Q: What does DFT (r2SCAN) give for Mg₂Pt₂In (P-3m1)?
A: The net moment is 0.00 μB/atom.

Q: What does DFT-PBE give for Sc2NiB6 (P2/m)?
A: The net moment is 0.00 μB/atom.

Task: estimate the DFT (r2SCAN) result for ScCo2Al (Fm-3m) (remark: the magnetic order is undecided).
Answer: net moment 0.00 μB/atom

Task: estimate the DFT (r2SCAN) result for Ho₂ScNi₂ (C2/m) (remark: 4f moments left out).
Answer: net moment 0.00 μB/atom

Task: estimate the hybrid DFT (HSE06) result for O3-NaTiO₂ (R-3m).
Answer: net moment 0.00 μB/atom

Q: What does DFT (r2SCAN) give for Cs₂PtHgCd (Immm)?
A: The net moment is 0.00 μB/atom.

Task: estimate the DFT (r2SCAN) result for Na2ZnSiS4 (C2).
Answer: net moment 0.00 μB/atom

Task: estimate the r2SCAN+rVV10 result for Tl₂HgSnTe₄ (I-42m).
Answer: net moment 0.00 μB/atom

Task: estimate the r2SCAN+U result for Ba₃Fe₄MoO₁₂ (R3).
Answer: net moment 0.00 μB/atom

Task: estimate the DFT-PBE result for Be2NBr (Pna21).
Answer: net moment 0.00 μB/atom

Task: estimate the DFT-PBEsol result for CuZr₃Te₆ (C2/m).
Answer: net moment 0.00 μB/atom

Q: What does DFT (r2SCAN) give for Li₂CdPb (F-43m)?
A: The net moment is 0.00 μB/atom.

Task: estimate the DFT (r2SCAN) result for MgAs2O6 (P42/mnm).
Answer: net moment 0.00 μB/atom

Task: estimate the r2SCAN+rVV10 result for half-Heusler MgNiBi.
Answer: net moment 0.00 μB/atom

Task: estimate the DFT (r2SCAN) result for AcPd₂Bi (Fm-3m).
Answer: net moment 0.00 μB/atom

Task: estimate the DFT (r2SCAN) result for NaW₂O₆ (Cmcm).
Answer: net moment 0.00 μB/atom